Computed values

According to DFT (PBEsol), ZrZnAl2 in #123 has a lowest optical phonon at the zone centre (negative if imaginary) of 137.1 cm⁻¹.